Simulation summary

- orthorhombic MgCaSrSbAs in Cmc21, 121Sb Mössbauer spectrum: r2SCAN+rVV10 isomer shift (IS) at the Sb site relative to InSb 1.51 mm/s, Sb quadrupole coupling constant 4.93 mm/s, EFG Vzz (Sb) -11.2 ×10²¹ V/m², EFG asymmetry parameter η at the Sb site 0.92
- tetragonal Li2CsSbS4 in I-42m, 121Sb Mössbauer spectrum: r2SCAN+rVV10 isomer shift (IS) at the Sb site relative to InSb 2.76 mm/s, Sb quadrupole coupling constant 1.12 mm/s, EFG Vzz (Sb) -2.55 ×10²¹ V/m², EFG asymmetry parameter η at the Sb site 0.00
- tetragonal Pt4La2SbAs3 in P-4m2, 121Sb Mössbauer spectrum: DFT (r2SCAN) isomer shift (IS) at the Sb site relative to InSb 0.31 mm/s, Sb quadrupole coupling constant 5.47 mm/s, EFG Vzz (Sb) -12.5 ×10²¹ V/m², EFG asymmetry parameter η at the Sb site 0.00
- Sr3Ga3SbSi2O14 in P321, 121Sb Mössbauer spectrum: DFT (r2SCAN) isomer shift (IS) at the Sb site relative to InSb 8.39 mm/s, Sb quadrupole coupling constant 1.63 mm/s, EFG Vzz (Sb) -3.71 ×10²¹ V/m², EFG asymmetry parameter η at the Sb site 0.00
- hexagonal PtY6Sb2 in P-62m, 121Sb Mössbauer spectrum: r2SCAN+rVV10 isomer shift (IS) at the Sb site relative to InSb 1.75 mm/s, Sb quadrupole coupling constant 1.26 mm/s, EFG Vzz (Sb) -2.89 ×10²¹ V/m², EFG asymmetry parameter η at the Sb site 0.00
- tetragonal MgCaK2Sb2 in P-4m2, 121Sb Mössbauer spectrum: r2SCAN+rVV10 isomer shift (IS) at the Sb site relative to InSb 1.15 mm/s, Sb quadrupole coupling constant 7.84 mm/s, EFG Vzz (Sb) -17.9 ×10²¹ V/m², EFG asymmetry parameter η at the Sb site 0.64